Calculated properties

Cu on Si's site in amorphous La2Si2O7 (mean over sites) was studied in HSE06 (remark: this method missed its lab check; a learned potential made the glass), where its vertical level above valence band (charge -2 to -3) equals 5.35 eV, its vertical level below conduction band (charge -2 to -3) equals 0.49 eV, its vertical level above valence band (charge -3 to -2) equals 2.24 eV and its vertical level below conduction band (charge -3 to -2) equals 3.60 eV.